Calculated properties

formula; symmetry; theory; result
K3Na3MgCl8; R-3m; r2SCAN+SOC; "SOC-induced valence-band spin splitting 0.00 meV; VB spin-splitting coefficient α 0.00 eV Å; CB spin splitting 0.00 meV; k-linear conduction-band spin-splitting coefficient 0.00 eV Å"
triclinic C₈H₁₈Cl₆N₁₀P₆; P-1; r2SCAN+SOC; "SOC-induced valence-band spin splitting 0.00 meV; VB spin-splitting coefficient α 0.00 eV Å; CB spin splitting 0.00 meV; k-linear conduction-band spin-splitting coefficient 0.00 eV Å"
cubic Cu(NH₃)Cl; I2₁3; r2SCAN+SOC; "SOC-induced valence-band spin splitting 0.00 meV; CB spin splitting 0.00 meV"
BaAl2SnS6; C2/c; r2SCAN+SOC; "SOC-induced valence-band spin splitting 0.00 meV; VB spin-splitting coefficient α 0.00 eV Å; CB spin splitting 0.00 meV; k-linear conduction-band spin-splitting coefficient 0.00 eV Å"
rhombohedral NaAg₂SbCl₆; R3; r2SCAN+SOC; "SOC-induced valence-band spin splitting 4 meV; VB spin-splitting coefficient α 0.06 eV Å; CB spin splitting 33 meV"
orthorhombic MgH₂ (magnesium hydride); Pbca; r2SCAN+SOC; "SOC-induced valence-band spin splitting 0.00 meV; VB spin-splitting coefficient α 0.00 eV Å; CB spin splitting 0.00 meV; k-linear conduction-band spin-splitting coefficient 0.00 eV Å"
C20H24CdCl2N8; P-1; r2SCAN+SOC; "SOC-induced valence-band spin splitting 0.00 meV; VB spin-splitting coefficient α 0.00 eV Å; CB spin splitting 0.00 meV; k-linear conduction-band spin-splitting coefficient 0.00 eV Å"
CaGeS2; Pmn21; r2SCAN+SOC; "SOC-induced valence-band spin splitting 3 meV; CB spin splitting 47 meV"
Ba3Pb(SO4)4; Pm; r2SCAN+SOC; "SOC-induced valence-band spin splitting 0.00 meV; CB spin splitting 37 meV; k-linear conduction-band spin-splitting coefficient 0.19 eV Å"
orthorhombic PBr₃ (phosphorus tribromide); Pnma; r2SCAN+SOC; "SOC-induced valence-band spin splitting 0.00 meV; VB spin-splitting coefficient α 0.00 eV Å; CB spin splitting 0.00 meV; k-linear conduction-band spin-splitting coefficient 0.00 eV Å"
SrAsH; P21/m; r2SCAN+SOC; "SOC-induced valence-band spin splitting 0.00 meV; VB spin-splitting coefficient α 0.00 eV Å; CB spin splitting 0.00 meV; k-linear conduction-band spin-splitting coefficient 0.00 eV Å"
triclinic C₁₅H₃₀O₄; P1; r2SCAN+SOC; "SOC-induced valence-band spin splitting 0.00 meV; CB spin splitting 0.00 meV"
K4Ti2(PO4)F9; P21/c; r2SCAN+SOC; "SOC-induced valence-band spin splitting 0.00 meV; VB spin-splitting coefficient α 0.00 eV Å; CB spin splitting 0.00 meV; k-linear conduction-band spin-splitting coefficient 0.00 eV Å"
orthorhombic RbNaMgP₂O₇; Cmc2₁; r2SCAN+SOC; "SOC-induced valence-band spin splitting 0.00 meV; CB spin splitting 0.00 meV"
orthorhombic CuCoSnS₄; Imma; r2SCAN+SOC; "SOC-induced valence-band spin splitting 0.00 meV; VB spin-splitting coefficient α 0.00 eV Å; CB spin splitting 0.00 meV; k-linear conduction-band spin-splitting coefficient 0.00 eV Å"
trigonal KTlCdBr₆; P312; r2SCAN+SOC; "SOC-induced valence-band spin splitting 0.00 meV; CB spin splitting 0.00 meV"
tetragonal RbAlF₄ (rubidium tetrafluoroaluminate); I4/mcm; r2SCAN+SOC; "SOC-induced valence-band spin splitting 0.00 meV; VB spin-splitting coefficient α 0.00 eV Å; CB spin splitting 0.00 meV; k-linear conduction-band spin-splitting coefficient 0.00 eV Å"
orthorhombic C₇H₁₆N₂O₉; P2₁2₁2; r2SCAN+SOC; "SOC-induced valence-band spin splitting 0.00 meV; CB spin splitting 0.00 meV"
triclinic C₈H₆ClNO₄; P-1; r2SCAN+SOC; "SOC-induced valence-band spin splitting 0.00 meV; VB spin-splitting coefficient α 0.00 eV Å; CB spin splitting 0.00 meV; k-linear conduction-band spin-splitting coefficient 0.00 eV Å"
monoclinic FrRbCu₂Te₂; Cm; r2SCAN+SOC; "SOC-induced valence-band spin splitting 0.00 meV; CB spin splitting 1 meV; k-linear conduction-band spin-splitting coefficient 0.17 eV Å"
monoclinic C₁₁H₁₇NO₆; P2₁; r2SCAN+SOC; "SOC-induced valence-band spin splitting 0.00 meV; CB spin splitting 0.00 meV"
orthorhombic BaNH (barium imide); Cmcm; r2SCAN+SOC; "SOC-induced valence-band spin splitting 0.00 meV; VB spin-splitting coefficient α 0.00 eV Å; CB spin splitting 0.00 meV; k-linear conduction-band spin-splitting coefficient 0.00 eV Å"
monoclinic P₄S₆ (tetraphosphorus hexasulfide); P2₁/m; r2SCAN+SOC; "SOC-induced valence-band spin splitting 0.00 meV; VB spin-splitting coefficient α 0.00 eV Å; CB spin splitting 0.00 meV; k-linear conduction-band spin-splitting coefficient 0.00 eV Å"
monoclinic C₁₄H₁₈BrF₂NO₃; P2₁; r2SCAN+SOC; "SOC-induced valence-band spin splitting 0.00 meV; CB spin splitting 0.00 meV"